Simulation summary

Task: estimate the r²SCAN+rVV10 with HSE06 band edges result for N on Se's site in HfSe3 (P21/m) (site 2e at 0.61 0.25 0.83).
Answer: acceptor level (0/−1) above E_v 0.38 eV and acceptor level (0/−1) below E_c 0.56 eV

Task: estimate the r²SCAN+U result for Fe2ScO2(BO3) (Pbam).
Answer: N_v at 300 K 5.6e+20 per cm³, VB1–VB2 splitting in the spin channel of the VBM 0.00 eV and energy spacing ΔE between the α- and β-spin valence-band tops 0.16 eV

Task: estimate the r²SCAN+rVV10 result for Nb2PdSe2S4 (C2/m).
Answer: electric field gradient V_zz at Nb 5.24 ×10²¹ V/m², niobium electric field gradient (EFG) asymmetry parameter 0.80, magnitude of C_Q(Nb) 40.6 MHz, frequency of the uppermost Nb NQR line 6.40 MHz, electric field gradient V_zz at Se -4.49 ×10²¹ V/m² and selenium electric field gradient (EFG) asymmetry parameter 0.60

Task: estimate the r²SCAN result for Tl3Rh2NpSe6 (C2/m).
Answer: cell volume per atom 24.8 Å³/atom

Task: estimate the r²SCAN result for HfMnCoPt (Pmmm) (+1% biaxial strain in the (001) plane).
Answer: magnetization M 1.01 μ_B/atom

Task: estimate the r²SCAN result for tetragonal Fe2Co (No. 139).
Answer: incompressibility 196 GPa

Q: What does r²SCAN give for orthorhombic Mg5Pt2 (No. 72)?
A: The σ_abs/V for a small spherical nanoparticle in water at λ = 400–700 nm is 22 μm²/μm³ and the σ_abs/V for a small spherical nanoparticle in water at λ = 700–1350 nm is 3.5 μm²/μm³.

Q: What does r²SCAN+rVV10 give for monoclinic Ba2UCu2As4 (No. 12)?
A: The density of states at the Fermi level with spin-orbit coupling is 0.61 per eV per atom.

Q: What does HSE06 give for Ge on the As site in tetragonal magnesium germanium arsenide (MgGeAs2) (No. 122)?
A: The zero-phonon line (ZPL) for electron capture at q = 0 is 0.83 eV, the relaxation energy for electron capture in charge state 0 is 0.23 eV, the mean phonon energy of the q → q − 1 electron-capture transition with q = 0 is 28 meV, the Huang–Rhys factor S (lower bound, electron capture, q = 0) is 8.3, the classical energy barrier to non-radiative electron capture by the defect in charge state 0 is 0.39 eV and the luminescence peak if a centre of charge 0 captures an electron radiatively is 0.60 eV.

Task: estimate the r²SCAN result for cubic Sc2RuPt (No. 225).
Answer: σ_abs/V for a small spherical nanoparticle in water at λ = 400–700 nm 20 μm²/μm³ and σ_abs/V for a small spherical nanoparticle in water at λ = 700–1350 nm 4.7 μm²/μm³

Q: What does r²SCAN+D4 give for orthorhombic La4SbO4I (No. 65)?
A: The incompressibility is 69 GPa.

Task: estimate the PET-OMat-S (machine-learned potential) result for ZrGe4SiN8 (R3m).
Answer: G_H 127.5 GPa, VRH-averaged elastic modulus E 313.9 GPa, single-crystal elastic constant C11 405.3 GPa, single-crystal elastic constant C12 104.6 GPa, single-crystal elastic constant C13 93.75 GPa and single-crystal elastic constant C33 359.0 GPa

Q: What does r²SCAN+rVV10 with HSE06 band edges give for In on the Ag site in tetragonal AgIn2PSe2 (No. 119) (at the defect's most favorable μ limit) (remark: further charges may be stable)?
A: The ΔH_f (E_F = E_VBM + E_g/2) is 0.10 eV.

Task: estimate the r²SCAN result for orthorhombic Y3Ni2Cu9 (No. 71).
Answer: interband contribution to ε_2 at 0.5 eV 116, interband contribution to ε_2 at 0.75 eV 58, interband contribution to ε_2 at 1 eV 33, interband contribution to ε_2 at 1.25 eV 25, interband contribution to ε_2 at 1.5 eV 23 and interband contribution to ε_2 at 2 eV 16

Task: estimate the r²SCAN+rVV10 with HSE06 band edges result for Bi vacancy in Bi2GeTe4 (R-3m) (in the growth that favours it most) (remark: further charges may be stable).
Answer: formation energy (charge +3, Fermi level at VBM) 0.90 eV, formation energy (charge +2, Fermi level at VBM) 1.30 eV, formation energy (charge +1, Fermi level at VBM) 1.24 eV and formation energy (charge -3, Fermi level at VBM) 1.78 eV

Task: estimate the PBEsol result for rhombohedral Ga4AlN2As3 (No. 160).
Answer: lowest Γ-point phonon frequency excluding acoustic modes (imaginary reported as negative) 44.92 cm^-1

Q: What does r²SCAN give for tetragonal Y12Al7Ge (No. 140)?
A: The d ln μ/d ln V of the magnetic moment μ is 1.00 and the bulk modulus is 61.6 GPa.

Task: estimate the r²SCAN result for monoclinic Fe2Ni8Pd (No. 12).
Answer: incompressibility 205 GPa

Q: What does r²SCAN+U+rVV10 give for monoclinic TlSrTiCl6 (No. 9)?
A: The m_e*[100] is 4.9 m0 and the m_e* along b is 33 m0.

Q: What does r²SCAN give for tetragonal Sc5Mg2Pd2In (No. 127)?
A: The 3d-projected electron count per Sc site in the occupied bands is 1.9, the occupied Sc 3d band centre relative to E_F is -1.60 eV, the 4d-projected electron count per Pd site in the occupied bands is 9.2, the occupied Pd 4d band centre relative to E_F is -4.03 eV, the 5s-projected electron count per In site in the occupied bands is 1.3 and the occupied In 5s band centre relative to E_F is -5.84 eV.

Task: estimate the r²SCAN shifted to the HSE06 gap result for AcIrH4 (C2/c).
Answer: calculated offset of the absorption onset above the band gap 0.04 eV, optical absorption edge at 10 μm⁻¹ (direct transitions only) 2.59 eV, α_dir(589 nm) 0.00 per μm and photovoltaic efficiency limit of a 0.5 μm film from direct optical transitions 16.3 %

Q: What does PBEsol give for LaPdAs2 (R-3m)?
A: The single-crystal elastic constant C13 is 76.14 GPa, the single-crystal elastic constant C33 is 116.8 GPa, the single-crystal elastic constant C44 is 23.37 GPa, the Drude plasma energy ħω_p averaged over directions is 3.474 eV, the ab-plane unscreened plasma frequency is 3.885 eV and the free-carrier plasma energy in the c direction is 2.456 eV.

Task: estimate the HSE06 result for orthorhombic Lu4AsTe3 (No. 65) (cell parameters taken from Sc4AsTe3).
Answer: calculated VBM–CBM gap 0.00 eV

Q: What does r²SCAN give for trigonal Ba3Hf2ZrO9 (No. 164) (at 600 kelvin)?
A: The a-axis lattice thermal conductivity is 3.0 W m⁻¹ K⁻¹, the κ_L,b is 3.0 W m⁻¹ K⁻¹ and the phonon thermal conductivity parallel to c is 2.9 W m⁻¹ K⁻¹.